Simulation summary

1. orthorhombic CuO3Si (space group Pmma): rev-vdW-DF2 (remark: not the ground state) unit-cell volume (10 atoms) 116.2 Å³, volume per atom 11.62 Å³